Simulation summary

With optB88-vdW, we obtain for CrTiC (P3m1, no. 156) a net magnetic moment per f.u. of 0.37 Bohr magnetons.
Calculations on WFe2Al (Fm-3m) with r²SCAN (remark: not the ground state) yield a net magnetic moment per f.u. of 0.96 Bohr magnetons.
Calculations on Mn2La2O3Te2 (I4/mmm, no. 139) with TPSS yield a net magnetic moment per f.u. of 0.00 Bohr magnetons.
With r²SCAN, we obtain for NbHf5C6 (C2/m, no. 12) a net magnetic moment per f.u. of 0.00 Bohr magnetons.
Calculations on NaBO2 (I-42d, no. 122) with HSE yield a net magnetic moment per f.u. of 0.00 Bohr magnetons.
Calculations on Mn2CaO4 (Pbcm, no. 57) with r2SCAN0 (remark: in its own antiferromagnetic order) yield a net magnetic moment per f.u. of 0.00 Bohr magnetons.
Calculations on KClO3 (P63mc) with GGA-PBE yield a net magnetic moment per f.u. of 0.00 Bohr magnetons.
Calculations on NaCuPd2F8 (C2/m) with r2SCAN+U yield a net magnetic moment per f.u. of 0.00 Bohr magnetons.
With WC, we obtain for Cu4Ni3Rh (I4/mmm, no. 139) (remark: another spin order may be lower) a net magnetic moment per f.u. of 1.41 Bohr magnetons.
Calculations on ZrInY2N2 (P6_3/mmc, no. 194) with GGA-PBEsol yield a net magnetic moment per f.u. of 0.00 Bohr magnetons.
With r²SCAN, we obtain for Be2LaH7 (Pa-3, no. 205) a net magnetic moment per f.u. of 0.00 Bohr magnetons.
With r2SCAN+rVV10, we obtain for Mn2Rb3As2Cl (Cmcm, no. 63) a net magnetic moment per f.u. of 0.00 Bohr magnetons.
Calculations on CoLuO3 (P-3m1, no. 164) with r2SCAN+U (remark: the magnetic order is undecided) yield a net magnetic moment per f.u. of 0.00 Bohr magnetons.
With GGA-PBE, we obtain for ReSeTe (P-6m2, no. 187) a net magnetic moment per f.u. of 0.32 Bohr magnetons.
With r²SCAN, we obtain for AgMo4B4Sb (I-42m, no. 121) a net magnetic moment per f.u. of 0.00 Bohr magnetons.
With HSEsol, we obtain for Pb2RbCsI6 (Fm-3m, no. 225) a net magnetic moment per f.u. of 0.00 Bohr magnetons.
Calculations on Sc2TeS (R3m, no. 160) with r²SCAN yield a net magnetic moment per f.u. of 0.00 Bohr magnetons.
Calculations on TmPtSb (F-43m) with PBEsol+SOC (remark: other calculations of this phase find no net moment) yield a net magnetic moment per f.u. of 1.41 Bohr magnetons.
With HSE, we obtain for La2TlCl7 (P1, no. 1) a net magnetic moment per f.u. of 0.00 Bohr magnetons.
With r²SCAN, we obtain for SrRe2O8 (P4/nbm) a net magnetic moment per f.u. of 0.00 Bohr magnetons.
Calculations on NiV (Pm-3m) with DFT-LDA yield a net magnetic moment per f.u. of 0.00 Bohr magnetons.
Calculations on Ti2Co3Cu (R-3m) with LAK (remark: another spin order may be lower) yield a net magnetic moment per f.u. of 4.87 Bohr magnetons.
With GGA-PBE, we obtain for Re2V3B (P4_132, no. 213) a net magnetic moment per f.u. of 0.00 Bohr magnetons.
Calculations on Ga4Cu8Mn2TiZr (I4/mmm, no. 139) with r²SCAN (remark: another spin order may be lower) yield a net magnetic moment per f.u. of 8.47 Bohr magnetons.
Calculations on orthorhombic PdSe2 with r²SCAN yield a net magnetic moment per f.u. of 0.00 Bohr magnetons.
Calculations on MoBa16Ge16Si15 (R3, no. 146) with r²SCAN yield a net magnetic moment per f.u. of 0.00 Bohr magnetons.
Calculations on Ag24PdP7Te32 (P1) with r2SCAN+rVV10 yield a net magnetic moment per f.u. of 0.00 Bohr magnetons.
Calculations on FeCoNiF6 (P4_2nm, no. 102) with r2SCAN+U yield a net magnetic moment per f.u. of 0.00 Bohr magnetons.
With r2SCAN+rVV10, we obtain for AgTe5 (Cmcm, no. 63) a net magnetic moment per f.u. of 0.00 Bohr magnetons.
With r²SCAN, we obtain for Al2Ge2O7 (C2/c) a net magnetic moment per f.u. of 0.00 Bohr magnetons.
With GGA-PBEsol, we obtain for MnPtPdNi5 (P4/mmm) (remark: another spin order may be lower) a net magnetic moment per f.u. of 5.96 Bohr magnetons.
Calculations on Ag5Nb3 (P-1, no. 2) with r²SCAN yield a net magnetic moment per f.u. of 0.00 Bohr magnetons.